First-principles data

Q: What does r²SCAN+rVV10 with HSE06 band edges give for a vacancy on the oxygen sublattice (VO) in monoclinic C12H16CaK2N12O16 (C2/m) (site 4h at 0 0.39 0.5, in equilibrium with the phases into which the crystal would decompose) (remark: further charges may be stable)?
A: The formation energy for E_F in the middle of the band gap is 2.03 eV.

Q: What does r²SCAN+rVV10 with HSE06 band edges give for an arsenic substitutional on sulfur (AsS) in monoclinic Rb6InP3S14 (C2/c) (site 8f at 0.13 0.39 0.24, in the growth that favours it most)?
A: The formation energy for E_F in the middle of the band gap is 0.85 eV.

Task: estimate the r²SCAN with HSE06 band edges result for a strontium antisite on the gallium site (SrGa) in monoclinic Sr3Ga2P4 (strontium gallium phosphide) (C2/c) (in the growth that favours it most).
Answer: formation energy for E_F in the middle of the band gap 1.87 eV

Q: What does r²SCAN+rVV10 with HSE06 band edges give for a magnesium substitutional on lanthanum (MgLa) in orthorhombic BaLaAuSeS2 (Cmcm) (in the growth that favours it most)?
A: The formation energy for E_F in the middle of the band gap is 0.66 eV.

Task: estimate the r²SCAN with HSE06 band edges result for a chlorine substitutional on nitrogen (ClN) in orthorhombic Ta3N5 (site 8f at 0 0.05 0.12, in equilibrium with the phases into which the crystal would decompose) (remark: further charges may be stable).
Answer: formation energy for E_F in the middle of the band gap 0.29 eV

Task: estimate the r²SCAN with HSE06 band edges result for a carbon substitutional on bismuth (CBi) in cubic intermetallic HoPdBi (F-43m) (in the growth that favours it most).
Answer: formation energy for E_F in the middle of the band gap 4.36 eV

Q: What does r²SCAN+rVV10 with HSE06 band edges give for a rubidium self-interstitial (Rb_i) in orthorhombic RbKS (rubidium potassium sulfide) (Pnma) (in the growth that favours it most)?
A: The formation energy for E_F in the middle of the band gap is 0.78 eV.

Task: estimate the r²SCAN with HSE06 band edges result for a silicon self-interstitial (Si_i) in orthorhombic YSi3N5 (P212121) (in the growth that favours it most).
Answer: formation energy for E_F in the middle of the band gap 3.95 eV

Task: estimate the r²SCAN with HSE06 band edges result for a nitrogen substitutional on oxygen (NO) in hexagonal CuAuGa2O4 (copper gold gallium oxide) (P-6m2) (site 2h at 1/3 2/3 0.32, in the growth that favours it most).
Answer: formation energy for E_F in the middle of the band gap 2.87 eV

Q: What does r²SCAN+rVV10 with HSE06 band edges give for an indium substitutional on cadmium (InCd) in defect chalcopyrite CdAl2Te4 (I-4) (in the growth that favours it most)?
A: The formation energy for E_F in the middle of the band gap is 0.18 eV.

Q: What does r²SCAN with HSE06 band edges give for interstitial O in BaGeO3 (P212121) (in the growth that favours it most)?
A: The formation energy for E_F in the middle of the band gap is 2.17 eV.

Q: What does r²SCAN with HSE06 band edges give for La on Ca's site in BaCa(CO3)2 (P21/m) (in the growth that favours it most) (remark: further charges may be stable)?
A: The formation energy for E_F in the middle of the band gap is 1.02 eV.

Q: What does r²SCAN+rVV10 with HSE06 band edges give for a magnesium antisite on the cadmium site (MgCd) in orthorhombic MgCd3Te4 (magnesium cadmium telluride) (Amm2) (site 4e at 0.5 0.25 0.25, in the growth that favours it most)?
A: The formation energy for E_F in the middle of the band gap is 0.00 eV.

Task: estimate the r²SCAN+rVV10 with HSE06 band edges result for interstitial Li in Be(H2PO2)2 (P41212) (in equilibrium with the phases into which the crystal would decompose) (remark: further charges may be stable).
Answer: formation energy for E_F in the middle of the band gap 1.72 eV

Task: estimate the r²SCAN with HSE06 band edges result for a vacancy on the silicon sublattice (VSi) in tetragonal AgCuCdSiSe4 (I-4) (in the growth that favours it most) (remark: further charges may be stable).
Answer: formation energy for E_F in the middle of the band gap 2.97 eV

Q: What does r²SCAN with HSE06 band edges give for a vacancy on the oxygen sublattice (VO) in triclinic Ga7AlO12 (gallium aluminum oxide) (P-1) (site 2i at 0.45 0.22 0.44, in the growth that favours it most) (remark: further charges may be stable)?
A: The formation energy for E_F in the middle of the band gap is 0.33 eV.

Task: estimate the r²SCAN with HSE06 band edges result for a selenium substitutional on phosphorus (SeP) in tetragonal BaGe2P2 (P42mc) (in the growth that favours it most).
Answer: formation energy for E_F in the middle of the band gap 1.32 eV

Task: estimate the r²SCAN+rVV10 with HSE06 band edges result for a carbon substitutional on antimony (CSb) in monoclinic Ca6Sb2AsP (P21/c) (in the growth that favours it most) (remark: further charges may be stable).
Answer: formation energy for E_F in the middle of the band gap 4.07 eV

Task: estimate the r²SCAN+rVV10 with HSE06 band edges result for a nitrogen substitutional on sulfur (NS) in orthorhombic WMoS4 (tungsten molybdenum sulfide) (Amm2) (site 4e at 0.5 0.12 0.83, in the growth that favours it most).
Answer: formation energy for E_F in the middle of the band gap 0.96 eV

Task: estimate the r²SCAN+rVV10 with HSE06 band edges result for a bromine self-interstitial (Br_i) in monoclinic GaPoBr (P21/c) (in the growth that favours it most).
Answer: formation energy for E_F in the middle of the band gap 1.56 eV

Task: estimate the r²SCAN with HSE06 band edges result for a vacancy on the indium sublattice (VIn) in monoclinic BaIn2O4 (barium indium oxide) (P21/m) (site 2e at 0.84 0.25 0.89, in the growth that favours it most).
Answer: formation energy for E_F in the middle of the band gap 3.73 eV

Task: estimate the r²SCAN with HSE06 band edges result for interstitial H in Na2MgSi5O12 (P2/c) (in the growth that favours it most).
Answer: formation energy for E_F in the middle of the band gap 1.30 eV

Q: What does r²SCAN with HSE06 band edges give for a sulfur substitutional on oxygen (SO) in rhombohedral TeO3 (R-3c) (in equilibrium with the phases into which the crystal would decompose) (remark: further charges may be stable)?
A: The formation energy for E_F in the middle of the band gap is 5.63 eV.

Q: What does r²SCAN+rVV10 with HSE06 band edges give for a magnesium substitutional on gallium (MgGa) in tetragonal CuGa3As2Te2 (P-4m2) (site 2f at 0.5 0.5 0.27, in the growth that favours it most)?
A: The formation energy for E_F in the middle of the band gap is 0.36 eV.

Task: estimate the r²SCAN with HSE06 band edges result for a tin substitutional on indium (SnIn) in CuAu-type CuInS2 (in the growth that favours it most).
Answer: formation energy for E_F in the middle of the band gap 0.26 eV

Task: estimate the r²SCAN with HSE06 band edges result for a fluorine substitutional on oxygen (FO) in double perovskite Ca3WO6 (site 4e at 0.26 0.73 0.43, in the growth that favours it most) (remark: further charges may be stable).
Answer: formation energy for E_F in the middle of the band gap -0.69 eV